Computed values

| formula | symmetry | system | theory | surface energy σ [J/m²] |
|---|---|---|---|---|
| niobium molybdenum oxide (Nb2MoO3) | P4/mmm | (110) surface plane | GGA-PBEsol | 2.45 |